Crystal; Space group; Functional; ΔH_f [eV atom⁻¹]
spinel CuFeRh4S8; F-43m; r²SCAN; -0.61
CaAl2SiN4; I-42m; r²SCAN; -1.38